DFT results

compound	method	remark	result
monolayer α-In₂Se₃ (octahedral In down) contacted by WSi₂ (110)	r2SCAN+rVV10	the sheet didn't stay whole	W_ad (unrelaxed) 1.33 J/m^2; interlayer distance 2.47 Å; work function Φ of the contact 4.29 eV
monolayer PtSe₂ contacted by VS₂	r2SCAN+rVV10	-	W_ad (unrelaxed) 0.307 J/m^2; interlayer distance 3.24 Å; work function Φ of the contact 5.68 eV; vacuum level shift on adding the 2D layer -0.343 eV
monolayer PbI₂ contacted by In (101)	r2SCAN+rVV10	-	W_ad (unrelaxed) 0.247 J/m^2; interlayer distance 3.57 Å; work function Φ of the contact 3.95 eV; vacuum level shift on adding the 2D layer -0.0598 eV
monolayer SnO contacted by Pt (111)	r2SCAN+rVV10	-	W_ad (unrelaxed) 2.481 J/m^2; interlayer distance 2.211 Å; work function Φ of the contact 5.869 eV; vacuum level shift on adding the 2D layer -1.861 eV
monolayer PdSe₂ contacted by TiS₂	r2SCAN+rVV10	-	W_ad (unrelaxed) 0.294 J/m^2; interlayer distance 3.01 Å; work function Φ of the contact 5.94 eV; vacuum level shift on adding the 2D layer -0.425 eV
monolayer MoSe₂ contacted by ZrC (100)	r2SCAN+rVV10	-	W_ad (unrelaxed) 0.574 J/m^2; interlayer distance 3.137 Å; work function Φ of the contact 4.008 eV; vacuum level shift on adding the 2D layer 0.152 eV
monolayer TiS₃ contacted by TiN (100)	r2SCAN+rVV10	-	W_ad (unrelaxed) 1.06 J/m^2; interlayer distance 2.82 Å; work function Φ of the contact 2.89 eV; vacuum level shift on adding the 2D layer 1.96 eV
monolayer WSi₂N₄ contacted by Ti (10-10)	r2SCAN+rVV10	the sheet didn't stay whole	W_ad (unrelaxed) 0.892 J/m^2; interlayer distance 2.32 Å; work function Φ of the contact 3.975 eV; vacuum level shift on adding the 2D layer -0.884 eV
monolayer HfSe₂ contacted by 1T-TaSe₂	r2SCAN+rVV10	-	W_ad (unrelaxed) 0.260 J/m^2; interlayer distance 3.391 Å; work function Φ of the contact 4.848 eV
monolayer WSi₂N₄ contacted by Cu (110)	r2SCAN+rVV10	-	W_ad (unrelaxed) 0.516 J/m^2; interlayer distance 2.61 Å; work function Φ of the contact 4.51 eV; vacuum level shift on adding the 2D layer -1.21 eV
monolayer GeSe contacted by Re (10-10)	r2SCAN+rVV10	the sheet didn't stay whole	W_ad (unrelaxed) 3.979 J/m^2; interlayer distance 1.833 Å; work function Φ of the contact 4.814 eV; vacuum level shift on adding the 2D layer -0.519 eV
monolayer α-In₂Se₃ (tetrahedral In down) contacted by In (001)	r2SCAN+rVV10	-	W_ad (unrelaxed) 0.303 J/m^2; interlayer distance 3.336 Å; work function Φ of the contact 3.997 eV; vacuum level shift on adding the 2D layer 1.470 eV